Calculated properties

[r2SCAN meta-GGA] γ2-Mn5Al8 (R3m), (02-21) surface, ending in Mn over 2 Al (out of 3 Al), Mn and 2 Al and, on the other side, ending in Al (out of 3 Al) over 2 Mn: mean surface energy γ = 1.53 J/m², mean surface stress (fxx + fyy)/2 (tension positive) = 0.9 N/m